DFT results

Crystal; Symmetry; Method; Result
ScAu2In2; Pmmn; r2SCAN; "plasma frequency 4.17 eV; RMS Fermi velocity 7.69 ×10⁵ m/s; ρ·λ 23.4 ×10⁻¹⁶ Ω m²; lowest free-carrier plasma energy 2.02 eV; largest intraband plasma frequency 5.19 eV; resistivity–mean free path product along the best axis 15.5 ×10⁻¹⁶ Ω m²"
Pd2Pt6Zn; P4_2/mnm; r2SCAN; "plasma frequency 4.80 eV; RMS Fermi velocity 3.79 ×10⁵ m/s; ρ·λ 9.42 ×10⁻¹⁶ Ω m²; lowest free-carrier plasma energy 4.47 eV; largest intraband plasma frequency 4.95 eV; resistivity–mean free path product along the best axis 8.65 ×10⁻¹⁶ Ω m²"
TiMo2AlC2; P6_3/mmc; r2SCAN; "plasma frequency 3.32 eV; RMS Fermi velocity 3.21 ×10⁵ m/s; ρ·λ 15.5 ×10⁻¹⁶ Ω m²; lowest free-carrier plasma energy 2.42 eV; largest intraband plasma frequency 3.69 eV; resistivity–mean free path product along the best axis 12.2 ×10⁻¹⁶ Ω m²"
Co2NbSn; Fm-3m; r2SCAN; "plasma frequency 3.12 eV; RMS Fermi velocity 4.03 ×10⁵ m/s; ρ·λ 21.5 ×10⁻¹⁶ Ω m²; spin polarisation of the current 96 %"
Dy2Fe17C3; R-3m; r2SCAN; "plasma frequency 2.15 eV; RMS Fermi velocity 2.03 ×10⁵ m/s; ρ·λ 24.4 ×10⁻¹⁶ Ω m²; lowest free-carrier plasma energy 2.06 eV; largest intraband plasma frequency 2.34 eV; resistivity–mean free path product along the best axis 22.1 ×10⁻¹⁶ Ω m²"
FeRh5Al4; P4/mmm; r2SCAN; "plasma frequency 3.97 eV; RMS Fermi velocity 5.67 ×10⁵ m/s; ρ·λ 21.1 ×10⁻¹⁶ Ω m²; lowest free-carrier plasma energy 3.42 eV; largest intraband plasma frequency 4.22 eV; resistivity–mean free path product along the best axis 17.8 ×10⁻¹⁶ Ω m²"
Pd15Ga4Bi; P4/mmm; r2SCAN; "plasma frequency 3.08 eV; RMS Fermi velocity 2.91 ×10⁵ m/s; ρ·λ 17.6 ×10⁻¹⁶ Ω m²; lowest free-carrier plasma energy 2.37 eV; largest intraband plasma frequency 3.38 eV; resistivity–mean free path product along the best axis 14.6 ×10⁻¹⁶ Ω m²"
Co2RhPt3; Cmmm; r2SCAN; "plasma frequency 5.16 eV; RMS Fermi velocity 4.65 ×10⁵ m/s; ρ·λ 10.3 ×10⁻¹⁶ Ω m²; lowest free-carrier plasma energy 4.54 eV; largest intraband plasma frequency 5.65 eV; resistivity–mean free path product along the best axis 9.11 ×10⁻¹⁶ Ω m²"
La3Al; Pm-3m; r2SCAN; "plasma frequency 4.11 eV; RMS Fermi velocity 3.64 ×10⁵ m/s; ρ·λ 11.8 ×10⁻¹⁶ Ω m²"
Ba2Cu2As3; Cmcm; r2SCAN+rVV10; "plasma frequency 2.23 eV; RMS Fermi velocity 4.55 ×10⁵ m/s; ρ·λ 46.5 ×10⁻¹⁶ Ω m²; lowest free-carrier plasma energy 0.92 eV; largest intraband plasma frequency 3.17 eV; resistivity–mean free path product along the best axis 24.4 ×10⁻¹⁶ Ω m²"
MgNb2Ir3; P4/mmm; r2SCAN; "plasma frequency 6.04 eV; RMS Fermi velocity 5.25 ×10⁵ m/s; ρ·λ 8.26 ×10⁻¹⁶ Ω m²; lowest free-carrier plasma energy 5.18 eV; largest intraband plasma frequency 6.43 eV; resistivity–mean free path product along the best axis 7.17 ×10⁻¹⁶ Ω m²"
Ti2Se2S; R-3m; r2SCAN+rVV10; "plasma frequency 3.01 eV; RMS Fermi velocity 4.10 ×10⁵ m/s; ρ·λ 23.3 ×10⁻¹⁶ Ω m²; lowest free-carrier plasma energy 1.60 eV; largest intraband plasma frequency 3.51 eV; resistivity–mean free path product along the best axis 17.4 ×10⁻¹⁶ Ω m²"
Zr4Ni3Ir; Pmm2; r2SCAN; "plasma frequency 3.27 eV; RMS Fermi velocity 3.20 ×10⁵ m/s; ρ·λ 16.6 ×10⁻¹⁶ Ω m²; lowest free-carrier plasma energy 2.95 eV; largest intraband plasma frequency 3.44 eV; resistivity–mean free path product along the best axis 14.7 ×10⁻¹⁶ Ω m²"
CaAu11Ga; C2/m; r2SCAN; "plasma frequency 5.22 eV; RMS Fermi velocity 8.69 ×10⁵ m/s; ρ·λ 16.4 ×10⁻¹⁶ Ω m²; lowest free-carrier plasma energy 4.59 eV; largest intraband plasma frequency 5.74 eV; resistivity–mean free path product along the best axis 13.7 ×10⁻¹⁶ Ω m²"
Zr5Si3B; P6_3/mcm; r2SCAN; "plasma frequency 2.66 eV; RMS Fermi velocity 2.66 ×10⁵ m/s; ρ·λ 20.5 ×10⁻¹⁶ Ω m²; lowest free-carrier plasma energy 2.07 eV; largest intraband plasma frequency 3.55 eV; resistivity–mean free path product along the best axis 12.3 ×10⁻¹⁶ Ω m²"
CuAu4Zn3; I4/mmm; r2SCAN; "plasma frequency 9.04 eV; RMS Fermi velocity 13.7 ×10⁵ m/s; ρ·λ 8.40 ×10⁻¹⁶ Ω m²; lowest free-carrier plasma energy 8.94 eV; largest intraband plasma frequency 9.09 eV; resistivity–mean free path product along the best axis 8.31 ×10⁻¹⁶ Ω m²"
CaIrIn3; Pnma; r2SCAN; "plasma frequency 3.75 eV; RMS Fermi velocity 5.16 ×10⁵ m/s; ρ·λ 19.4 ×10⁻¹⁶ Ω m²; lowest free-carrier plasma energy 2.84 eV; largest intraband plasma frequency 4.77 eV; resistivity–mean free path product along the best axis 12.1 ×10⁻¹⁶ Ω m²"
CaIr2GaP; P4/nmm; r2SCAN; "plasma frequency 4.35 eV; RMS Fermi velocity 5.70 ×10⁵ m/s; ρ·λ 15.6 ×10⁻¹⁶ Ω m²; lowest free-carrier plasma energy 4.28 eV; largest intraband plasma frequency 4.39 eV; resistivity–mean free path product along the best axis 14.5 ×10⁻¹⁶ Ω m²"
HfPd8Zn2; C2/m; r2SCAN; "plasma frequency 3.33 eV; RMS Fermi velocity 3.32 ×10⁵ m/s; ρ·λ 18.4 ×10⁻¹⁶ Ω m²; lowest free-carrier plasma energy 2.75 eV; largest intraband plasma frequency 3.99 eV; resistivity–mean free path product along the best axis 15.5 ×10⁻¹⁶ Ω m²"
Ca4Cu2Ga3; C2/m; r2SCAN; "plasma frequency 3.43 eV; RMS Fermi velocity 4.61 ×10⁵ m/s; ρ·λ 21.5 ×10⁻¹⁶ Ω m²; lowest free-carrier plasma energy 2.88 eV; largest intraband plasma frequency 4.14 eV; resistivity–mean free path product along the best axis 16.7 ×10⁻¹⁶ Ω m²"
Ba3Pd2Sb3; Cmcm; r2SCAN+rVV10; "plasma frequency 2.85 eV; RMS Fermi velocity 4.82 ×10⁵ m/s; ρ·λ 30.5 ×10⁻¹⁶ Ω m²; lowest free-carrier plasma energy 1.98 eV; largest intraband plasma frequency 3.69 eV; resistivity–mean free path product along the best axis 18.2 ×10⁻¹⁶ Ω m²"
Y2TiRh2; C2/c; r2SCAN; "plasma frequency 1.74 eV; RMS Fermi velocity 1.77 ×10⁵ m/s; ρ·λ 31.6 ×10⁻¹⁶ Ω m²; lowest free-carrier plasma energy 1.57 eV; largest intraband plasma frequency 1.98 eV; resistivity–mean free path product along the best axis 24.7 ×10⁻¹⁶ Ω m²"
Ba2SrPd4Sb3; P-4m2; r2SCAN+rVV10; "plasma frequency 2.90 eV; RMS Fermi velocity 4.26 ×10⁵ m/s; ρ·λ 27.2 ×10⁻¹⁶ Ω m²; lowest free-carrier plasma energy 2.21 eV; largest intraband plasma frequency 3.18 eV; resistivity–mean free path product along the best axis 22.0 ×10⁻¹⁶ Ω m²"
PtAu2; P-3m1; r2SCAN; "plasma frequency 7.06 eV; RMS Fermi velocity 8.87 ×10⁵ m/s; ρ·λ 9.04 ×10⁻¹⁶ Ω m²; lowest free-carrier plasma energy 6.68 eV; largest intraband plasma frequency 7.25 eV; resistivity–mean free path product along the best axis 8.16 ×10⁻¹⁶ Ω m²"
TmCoGa5; P4/mmm; r2SCAN; "plasma frequency 4.86 eV; RMS Fermi velocity 7.65 ×10⁵ m/s; ρ·λ 16.4 ×10⁻¹⁶ Ω m²; lowest free-carrier plasma energy 3.73 eV; largest intraband plasma frequency 5.34 eV; resistivity–mean free path product along the best axis 13.7 ×10⁻¹⁶ Ω m²"
Pt4AlSi; P4/mmm; r2SCAN; "plasma frequency 6.34 eV; RMS Fermi velocity 13.3 ×10⁵ m/s; ρ·λ 16.8 ×10⁻¹⁶ Ω m²; lowest free-carrier plasma energy 6.32 eV; largest intraband plasma frequency 6.35 eV; resistivity–mean free path product along the best axis 16.8 ×10⁻¹⁶ Ω m²"
La8RhIrPt2; P2/m; r2SCAN; "plasma frequency 2.53 eV; RMS Fermi velocity 3.32 ×10⁵ m/s; ρ·λ 27.5 ×10⁻¹⁶ Ω m²; lowest free-carrier plasma energy 2.05 eV; largest intraband plasma frequency 3.12 eV; resistivity–mean free path product along the best axis 18.5 ×10⁻¹⁶ Ω m²"
Ca3Mg2In2; Immm; r2SCAN; "plasma frequency 3.76 eV; RMS Fermi velocity 6.18 ×10⁵ m/s; ρ·λ 24.9 ×10⁻¹⁶ Ω m²; lowest free-carrier plasma energy 2.01 eV; largest intraband plasma frequency 5.61 eV; resistivity–mean free path product along the best axis 12.9 ×10⁻¹⁶ Ω m²"
Yb4Rh7As6; Im-3m; r2SCAN; "plasma frequency 2.10 eV; RMS Fermi velocity 1.32 ×10⁵ m/s; spin polarisation of the current 22 %"
Pd8Bi2Te; C2/m; r2SCAN; "plasma frequency 4.03 eV; RMS Fermi velocity 5.44 ×10⁵ m/s; ρ·λ 17.4 ×10⁻¹⁶ Ω m²; lowest free-carrier plasma energy 3.05 eV; largest intraband plasma frequency 4.62 eV; resistivity–mean free path product along the best axis 13.6 ×10⁻¹⁶ Ω m²"
Ba2Ag3AuIn4; P-4m2; r2SCAN; "plasma frequency 4.29 eV; RMS Fermi velocity 5.91 ×10⁵ m/s; ρ·λ 16.6 ×10⁻¹⁶ Ω m²; lowest free-carrier plasma energy 2.55 eV; largest intraband plasma frequency 4.94 eV; resistivity–mean free path product along the best axis 12.5 ×10⁻¹⁶ Ω m²"
Sc3Mg13; Amm2; r2SCAN; "plasma frequency 3.05 eV; RMS Fermi velocity 3.42 ×10⁵ m/s; ρ·λ 20.7 ×10⁻¹⁶ Ω m²; lowest free-carrier plasma energy 2.42 eV; largest intraband plasma frequency 3.42 eV; resistivity–mean free path product along the best axis 18.0 ×10⁻¹⁶ Ω m²"